Formula  Symmetry  Theory  Result
vacancy-ordered double perovskite Rb2SeBr6  Fm-3m  GGA-PBE  conventional cell volume 1279 Å³; number of formula units Z 4
tetragonal Sr₂TiRuO₆  No. 123  MACE-MPA-0 (machine-learned potential)  conventional cell volume (Z = 1) 124.5 Å³
AlB2Sb3  P3m1  PET-MAD-S 1.6 (machine-learned potential)  conventional cell volume (6 atoms) 129.4 Å³
SnGeSi12  R3m  GFN1-xTB (tight binding)  conventional cell volume (hexagonal axes, 42 atoms) 953.5 Å³; volume per atom 22.70 Å³
orthorhombic Pb₂Te₂Se  No. 63  GGA-PBEsol  conventional cell volume (20 atoms) 618.9 Å³
tetragonal MnNbO₄  No. 119  GGA-PBEsol  conventional cell volume 142.7 Å³; number of formula units Z 2; volume per atom 11.90 Å³
monoclinic W₄SnS₁₀  No. 8  PET-OMat-S+D3(BJ) (machine-learned potential)  conventional cell volume (30 atoms) 558.5 Å³; volume per atom 18.62 Å³
Ba2BiInS5  Cmc21  rVV10  conventional cell volume (Z = 4) 1008 Å³
CaLaGeSn  C2  r²SCAN  conventional cell volume (Z = 2) 229.2 Å³
monoclinic Cs₃Mn₂Se₄  No. 15  r²SCAN  conventional cell volume (36 atoms) 1282 Å³
hexagonal ScTiPt  No. 189  SevenNet-l3i5 (machine-learned potential)  conventional cell volume (9 atoms) 169.7 Å³
cubic MnAl₄  No. 229  GGA-PBE  conventional cell volume (Z = 2) 177.7 Å³; volume per atom 17.77 Å³
low-temperature rhombohedral GaMo₄S₈  -  GGA-PBE  conventional cell volume (hexagonal axes, Z = 3) 710.2 Å³; volume per atom 18.21 Å³
CrB-type nickel monoboride  -  CHGNet 0.3.0 (machine-learned potential)  conventional cell volume 64.34 Å³; number of formula units Z 4
In2SnN  P63/mmc  HSE  conventional cell volume 158.8 Å³; number of atoms in the cell 8; volume per atom 19.85 Å³
tetragonal Y₂Ni₃RhSi₄  No. 115  r²SCAN  conventional cell volume 149.8 Å³; number of atoms in the cell 10
orthorhombic Hg₂SiO₄  No. 70  LDA  conventional cell volume 747.1 Å³; number of atoms in the cell 56
tetragonal TeO₃ (tellurium(VI) oxide)  No. 92  r²SCAN  conventional cell volume (Z = 4) 239.5 Å³
Al7P4Sb3  R3m  BEEF-vdW  conventional cell volume (hexagonal axes, Z = 3) 1037 Å³
tetragonal YSc₃InN₅  No. 107  PET-OMat-S+D3(BJ) (machine-learned potential)  conventional cell volume 244.4 Å³; number of formula units Z 2; volume per atom 12.22 Å³
spinel CdY2S4  Fd-3m  optB88-vdW  conventional cell volume (56 atoms) 1432 Å³
orthorhombic ScTeBr  No. 59  rev-vdW-DF2  conventional cell volume 180.7 Å³; number of atoms in the cell 6
Sr3VBr8  C222  r2SCAN+U+rVV10  conventional cell volume 878.6 Å³; number of formula units Z 2
rhombohedral ThGa₂C  No. 166  r²SCAN  conventional cell volume (hexagonal axes, Z = 9) 693.2 Å³